DFT results

crystal & symmetry & method & result \\
\hline
Sr$_{2}$Pd$_{3}$Zn$_{5}$ & Ibam & r²SCAN & conventional cell volume 794.8 Å³; number of formula units Z 4 \\
SrCaIr$_{4}$Ge$_{4}$ & Cmmm & PET-OMAD-S (machine-learned potential) & conventional cell volume 361.8 Å³; number of formula units Z 2; volume per atom 18.09 Å³ \\
Al$_{8}$P$_{7}$Sb & Cm & GFN1-xTB (tight binding) & conventional cell volume 697.0 Å³; number of formula units Z 2; volume per atom 21.78 Å³ \\
SrHg$_{3}$F$_{8}$ & Pm-3m & r²SCAN & conventional cell volume (12 atoms) 177.7 Å³ \\